Computed values

| crystal | space group | method | result |
|---|---|---|---|
| InSbTe₃ | R3m, #160 | DFT (r2SCAN) | unit-cell volume (hexagonal axes, Z = 3) 550.8 Å³ |
| B3 BeS | - | sX-LDA | cell volume V 111.1 Å³; number of formula units Z 4 |
| KNaSiF6 | F-43m | DFT (r2SCAN) | volume of the unit cell 497.2 Å³; number of atoms in the cell 36; volume per atom 13.81 Å³ |
| warwickite-type MgInBO₄ | - | DFT (r2SCAN) | cell volume 280.6 Å³; number of formula units Z 4 |
| CdHg₂ZnTeS₃ | Amm2, #38 | DFT-PBEsol | volume of the unit cell 411.1 Å³; number of formula units Z 2 |
| HfTaV₂Ge₂ | P4mm, #99 | vdW-DF-cx | unit cell volume 92.52 Å³; number of formula units Z 1; volume per atom 15.42 Å³ |
| Hf₅IrGa₂ | I4/mmm, #139 | DFT (r2SCAN) | unit cell volume (16 atoms) 297.5 Å³; volume per atom 18.60 Å³ |
| Ni2In2Bi | P3m1 | DFT-PBEsol | unit cell volume 188.6 Å³; number of formula units Z 2; volume per atom 18.86 Å³ |
| D-type Er₂S₃ | - | HSEsol | cell volume 672.3 Å³; number of formula units Z 6; volume per atom 22.41 Å³ |
| RuIr₅ | Cmmm, #65 | DFT (r2SCAN) | cell volume 169.0 Å³; number of atoms in the cell 12 |
| Fe₂CoNi₅ | Pmmm, #47 | EAM (force field) | unit-cell volume (Z = 1) 88.99 Å³ |
| PbSi₄C₃Ge₂ | R3m, #160 | rev-vdW-DF2 | unit cell volume (hexagonal axes) 459.7 Å³; number of atoms in the cell 30 |
| Ba₂SiO₄ | I-42m, #121 | hybrid DFT (HSE06) | cell volume (14 atoms) 306.9 Å³ |
| ordered Ge₀.₇₅Si₀.₂₅O₂ | R-3, #148 | SevenNet-0 (machine-learned potential) | conventional cell volume (hexagonal axes) 307.3 Å³; number of atoms in the cell 36; volume per atom 8.537 Å³ |
| AgMo₂AsS₃ | Pm, #6 | r2SCAN+rVV10 | unit cell volume 141.5 Å³; number of atoms in the cell 7; volume per atom 20.21 Å³ |
| orthorhombic LaGaO3 | Pnma | DFT-PBE | unit cell volume (Z = 4) 244.8 Å³; volume per atom 12.24 Å³ |